DFT results

## Sb5Te4 (No. 164), start: r²SCAN
G0W0@r²SCAN results
inelastic lifetime τ of 2 eV electrons in the G0W0 approximation: 7.7 fs
inelastic mean free path (IMFP) of 2 eV electrons from G₀W₀: 5.2 nm
τh at 2 eV (G₀W₀): 13.5 fs
hole IMFP at 2 eV (G0W0): 10.3 nm
inelastic mean free path (IMFP) of 5 eV electrons from G₀W₀: 2.2 nm

## BaScPd2 (Pmmn)
G0W0@r²SCAN results
inelastic lifetime τ of 2 eV electrons in the G0W0 approximation: 3.25 fs
inelastic mean free path (IMFP) of 2 eV electrons from G₀W₀: 0.6 nm
inelastic mean free path (IMFP) of 5 eV electrons from G₀W₀: 0.3 nm
τh at 2 eV (G₀W₀): 7.7 fs
hole IMFP at 2 eV (G0W0): 1.4 nm

## KSr2Ir (No. 166), start: r²SCAN
G0W0@r²SCAN results
inelastic lifetime τ of 2 eV electrons in the G0W0 approximation: 2.6 fs
inelastic mean free path (IMFP) of 2 eV electrons from G₀W₀: 1.0 nm
τh at 2 eV (G₀W₀): 2.2 fs
hole IMFP at 2 eV (G0W0): 0.4 nm
inelastic mean free path (IMFP) of 5 eV electrons from G₀W₀: 0.2 nm

## MgCu4In (No. 216)
G0W0@r²SCAN results
inelastic lifetime τ of 2 eV electrons in the G0W0 approximation: 19.3 fs
inelastic mean free path (IMFP) of 2 eV electrons from G₀W₀: 14.1 nm
inelastic mean free path (IMFP) of 5 eV electrons from G₀W₀: 3.66 nm
τh at 2 eV (G₀W₀): 12.3 fs
hole IMFP at 2 eV (G0W0): 1.6 nm

## alpha-ZrSi (Pnma)
G0W0@r²SCAN results
inelastic lifetime τ of 2 eV electrons in the G0W0 approximation: 10.6 fs
inelastic mean free path (IMFP) of 2 eV electrons from G₀W₀: 5.2 nm
inelastic mean free path (IMFP) of 5 eV electrons from G₀W₀: 0.8 nm
τh at 2 eV (G₀W₀): 10.0 fs
hole IMFP at 2 eV (G0W0): 2.8 nm

## AuGaSn (P4/nmm)
G0W0@r²SCAN results
inelastic lifetime τ of 2 eV electrons in the G0W0 approximation: 12.9 fs
inelastic mean free path (IMFP) of 2 eV electrons from G₀W₀: 13.7 nm
inelastic mean free path (IMFP) of 5 eV electrons from G₀W₀: 2.78 nm
τh at 2 eV (G₀W₀): 11.2 fs
hole IMFP at 2 eV (G0W0): 8.8 nm

## Mg2PbN (Cmcm)
G0W0@r²SCAN results
inelastic lifetime τ of 2 eV electrons in the G0W0 approximation: 7.0 fs
inelastic mean free path (IMFP) of 2 eV electrons from G₀W₀: 5.0 nm
inelastic mean free path (IMFP) of 5 eV electrons from G₀W₀: 1.6 nm
τh at 2 eV (G₀W₀): 6.0 fs
hole IMFP at 2 eV (G0W0): 2.6 nm

## Na3Ba2Si2 (No. 65)
G0W0@r²SCAN results
inelastic lifetime τ of 2 eV electrons in the G0W0 approximation: 3.6 fs
inelastic mean free path (IMFP) of 2 eV electrons from G₀W₀: 1.3 nm
inelastic mean free path (IMFP) of 5 eV electrons from G₀W₀: 0.4 nm
τh at 2 eV (G₀W₀): 3.0 fs
hole IMFP at 2 eV (G0W0): 1.0 nm